DFT results

With GW (G0W0@PBE), we obtain for B1 lithium hydride a theoretical E_gap of 4.8 eV.